monoclinic CuCd<sub>2</sub>GaS<sub>4</sub> in Cm | DFT-r2SCAN | EFG V<sub>zz</sub> (Cu): 3.33 ×10²¹ V/m² | Cu-site field-gradient asymmetry parameter: 0.64 | abs(C<sub>Q</sub>) for Cu: 17.7 MHz | highest ν<sub>NQR</sub>(Cu): 9.45 MHz | EFG V<sub>zz</sub> (Ga): -4.74 ×10²¹ V/m² | Ga-site field-gradient asymmetry parameter: 0.39
trigonal YInSn in P3m1 | DFT-r2SCAN | Fermi-level DOS including spin-orbit effects: 0.08 per eV per atom
tetragonal AgAl<sub>8</sub> in I4/mmm | DFT-r2SCAN | free-carrier plasma frequency: 8.81 eV | rms Fermi velocity ⟨v_F²⟩^(1/2): 12.2 ×10⁵ m/s | ρλ: 8.20 ×10⁻¹⁶ Ω m² | lowest plasma frequency ω<sub>p</sub>: 8.47 eV | ω<sub>p</sub>,max: 9.46 eV | electrical resistivity times electron mean free path (ρ·λ) for transport along the best axis: 7.20 ×10⁻¹⁶ Ω m²
tetragonal BaCu<sub>2</sub>S<sub>2</sub> in I4<sub>1</sub>/amd | DFT-r2SCAN | shear modulus of elasticity: 12 GPa | Young modulus: 34 GPa
LiTa5O13 in Pmc21, no spin | DFT-r2SCAN | cell volume per atom: 11.5 Å³ per atom
tetragonal Cs<sub>2</sub>MnBr<sub>5</sub> in P4/mmm | r2SCAN+U+rVV10 shifted to the HSE06 gap | computed onset energy in excess of the band gap E<sub>g</sub>: 0.05 eV | direct-transition absorption onset at α = 10 × 10⁴ cm⁻¹: 1.96 eV | direct contribution to the absorption coefficient at 589 nm: 14 per μm | ideal solar conversion efficiency of a 0.5 micron thick PV cell without phonon-assisted absorption: 28.8 %
rhombohedral Sc<sub>4</sub>Pd<sub>2</sub>Ga in R-3m | DFT-r2SCAN | NN Sc–Pd separation: 2.76 angstrom | NN Sc–Ga separation: 2.89 angstrom
triclinic RbRuBrCl<sub>6</sub> in P1 | r2SCAN+rVV10 shifted to the HSE06 gap | computed onset energy in excess of the band gap E<sub>g</sub>: 0.00 eV | direct-transition absorption onset at α = 10 × 10⁴ cm⁻¹: 2.75 eV | direct contribution to the absorption coefficient at 589 nm: 3.8 per μm | ideal solar conversion efficiency of a 0.5 micron thick PV cell without phonon-assisted absorption: 24.0 %